First-principles data

LiCrS2 in P-3m1 / DFT (r2SCAN) / C<sub>V</sub> at 50 K 8.8 J/(mol K) / C<sub>V</sub> at 100 K 38.8 J/(mol K) / C<sub>V</sub> at 200 K 75.2 J/(mol K) / C<sub>V</sub> at 298 K 87.6 J/(mol K) / C<sub>V</sub> at 600 K 96.4 J/(mol K) / C<sub>V</sub> at 1000 K 98.4 J/(mol K)